Simulation summary

We ran r²SCAN+rVV10 on RaTaO2N (space group P4/mmm) and found that its G-modulus is 137 GPa and its elastic modulus (E) is 336 GPa.
We ran r2SCAN on the Ag 3d core level of Ag₃Sn₂Si₃P₆ (space group I4̄3m, no. 217) (reference: silver, in space group 225) and found that its EB measured from E_VBM is 368.87 eV, its ΔBE is 0.57 eV, its core-level binding energy shift due to initial-state effects is 0.35 eV and its relaxation contribution to the binding energy shift is 0.23 eV.
When the (101̄0) face of Mg₃Ir₂RhIn₃ (space group P6̄2m, no. 189) (6.6 Å film) is calculated with HISS (remark: doubtful: it includes the strain energy of another functional's geometry), the surface energy per unit area is 1.48 J/m².
We ran r2SCAN on the (110) surface of Gd2Ge2O7 (space group C2/m) (ending in 2 O over Gd) and found that its surface energy per unit area is 1.01 J/m².
When CaLaNiCu (space group Amm2, no. 38) is calculated with HSE06, the computed band gap Eg is 0.00 eV.
When Li₂HfSe₃ (space group C2/m, no. 12) is calculated with r²SCAN + spin-orbit coupling, the SO split-off energy is 0.49 eV, the valence-band spin splitting is 0.00 meV, the α (VB spin splitting) is 0.00 eV Å, the CB spin splitting is 0.00 meV and the linear spin-splitting coefficient of the conduction band is 0.00 eV Å.
We ran r²SCAN with HSE06 band edges on an In dopant on a Si site (In_{Si}) in TiFeRuSi (space group F4̄3m, no. 216) (in the growth that favours it most) and found that its E_f(q = 0, EF = E_VBM) is 1.77 eV and its E_f(q = -1, EF = E_VBM) is 1.78 eV.
When CaCrS₂ (space group P4/nmm, no. 129) is calculated with LDA, the net magnetization is 0.78 Bohr magnetons per atom.
We ran r2SCAN on LaMoO₄Cl (space group C2/m, no. 12) and found that its Mo NQCC (absolute value) is 3.83 MHz, its highest Mo NQR frequency is 1.14 MHz, its electric field gradient Vzz at Cl is 2.70 ×10²¹ V/m², its ηQ(Cl) is 0.34, its Cl NQCC (absolute value) is 5.33 MHz and its highest Cl NQR frequency is 2.72 MHz.
When La₃Sc₇Ir₄ (space group C2/m, no. 12) is calculated with r2SCAN, the DOS(EF) is 0.94 per eV per atom.
We ran r2SCAN on Cs₂Li₂GeO₄ (space group P1̄, no. 2) and found that its root mean square displacement (RMSD) of Ge along the crystallographic a axis at 298 K is 0.085 Å, its u_rms(Ge) along b at 298 K is 0.088 Å, its rms vibrational amplitude of germanium in the c direction at 298 K is 0.104 Å, its root mean square displacement (RMSD) of O along the crystallographic a axis at 298 K is 0.112 Å, its u_rms(O) along b at 298 K is 0.119 Å and its rms vibrational amplitude of oxygen in the c direction at 298 K is 0.127 Å.
When K₂BeO₂ (space group I4/mmm, no. 139) is calculated with MACE-MPA-0 (machine-learned potential), the G_VRH is 11.61 GPa, the E_VRH is 31.01 GPa, the elastic stiffness constant C11 is 50.06 GPa, the elastic stiffness constant C12 is 20.32 GPa, the elastic stiffness constant C13 is 18.29 GPa and the elastic stiffness constant C33 is 71.03 GPa.
When Y₂CBrCl (space group Cm, no. 8) (Cm order) is calculated with HSE06+D3, the mass density is 4.388 g/cm3, the mean nearest-neighbor separation is 2.635 Å, the unit-cell edge length a is 6.434 Å, the b-axis length is 11.14 Å, the unit cell dimension c is 9.933 Å and the ∠(a, c) of the conventional cell is 103.3 degrees.
When BaCe2Si2S8 (space group Cc) is calculated with r²SCAN+rVV10, the n(Ba 5p) per atom summed over filled states is 6.0, the Ba 5p-band center vs. VBM (occupied states) is -12.89 eV, the n(Ce 5d) per atom summed over filled states is 1.6, the n(Ce 4f) per atom summed over filled states is 1.2, the Ce 4f-band center vs. VBM (occupied states) is -0.23 eV and the n(Si 3p) per atom summed over filled states is 2.2.
When holes in NaCl-type TbAs is calculated with HSE06, the Seebeck coefficient S at T = 900 K and doping concentration 1e+18 cm⁻³ is -13 uV/K, the Seebeck coefficient S at T = 900 K and doping concentration 1e+19 cm⁻³ is -12 uV/K, the Seebeck coefficient S at T = 900 K and doping concentration 1e+20 cm⁻³ is -8 uV/K and the Seebeck coefficient S at T = 900 K and doping concentration 1e+21 cm⁻³ is 32 uV/K.
When GdAlO3 perovskite (space group Pnma) is calculated with HSE06, the formation energy per atom is -3.40 eV per atom. When it is measured, the formation enthalpy is -1785 kJ/mol, or -3.7001 eV/atom (perovskite, 298 K).
When holes in Li₂La₂Ti₃O₁₀ (space group I4/mmm, no. 139) is calculated with HSE06 + spin-orbit coupling, the Seebeck coefficient S at T = 600 K and doping concentration 1e+18 cm⁻³ is 824 uV/K, the Seebeck coefficient S at T = 600 K and doping concentration 1e+19 cm⁻³ is 626 uV/K, the Seebeck coefficient S at T = 600 K and doping concentration 1e+20 cm⁻³ is 428 uV/K and the Seebeck coefficient S at T = 600 K and doping concentration 1e+21 cm⁻³ is 233 uV/K.
We ran r2SCAN on BiGa₂O₄ (space group I4₁/amd, no. 141) and found that its average volume per atom is 15.9 Å^3/atom.
When a Ga dopant on a Mg site (Ga_{Mg}) in MgZnS₂ (space group P4̄m2, no. 115) (1 in 8) is calculated with r2SCAN, the net spin magnetic moment per cell is 0.991 μ_B and the largest local spin magnetic moment μ_spin is 0.271 μ_B.
When the (110) surface of Nb5GaSb2 (space group I4/mcm) (ending in 2 Nb over Sb and, on the other side, ending in Nb2Sb2 over 2 Nb) is calculated with r2SCAN, the mean E_surf is 1.85 J/m² and the mean tensile surface stress τ (in-plane average) is 3.0 N/m.
When ScHf₄N₄ (space group I4/m, no. 87) is calculated with r2SCAN, the G-modulus is 139 GPa, the elastic modulus (E) is 346 GPa, the Poisson's ratio σ is 0.24, the mass density is 11.7 g/cm3, the B is 221 GPa and the universal anisotropy factor AU is 0.07.
When Cu₂V₇S₁₂ (space group P1̄, no. 2) is calculated with HSE06, the computed spin-resolved band gap (one channel) is 1.26 eV.
We ran r2SCAN on PdAg₂Bi (space group F4̄3m, no. 216) and found that its unscreened Drude plasma energy is 5.19 eV, its energy of the lowest-lying plasmon is 10.98 eV, its localised surface plasmon Q factor (−ε1/ε2) for 633 nm light is 0.22, its solar absorptance of an opaque sample is 39 %, its T_lum (film thickness 10 nm) is 22 % and its mean imaginary dielectric constant ε₂ due to interband transitions at wavelengths of 800 to 2500 nm is 29.
We ran r²SCAN+rVV10 on MnTa2NbS8 (space group Pmm2) and found that its 3d-projected local density of states at the Fermi level per eV per manganese atom is 0.49, its 5d-projected local density of states at the Fermi level per eV per tantalum atom is 0.85, its 4d-projected local density of states at the Fermi level per eV per niobium atom is 1.44 and its 3p-projected local density of states at the Fermi level per eV per sulfur atom is 0.14.